[phonons alone in r2SCAN, at 300 K] tetragonal ordered Zr0.5Ti1.5As [No. 139]: mean free path of electrons at 300 K in r2SCAN = 6.2 nm
[r2SCAN+rVV10] tetragonal Li4SnTeI4 [No. 129], no spin: computed least direct gap = 0.53 eV
[r2SCAN] orthorhombic Eu2UP3 [No. 71]: density = 7.07 g/cm³, energy above competing phases = 2 meV/atom, cohesive energy = 4.75 eV/atom, states at Fermi level = 1.32 per eV per atom
[r2SCAN+rVV10] rhombohedral PbOsCl6 [No. 148]: formation energy = -0.92 eV/atom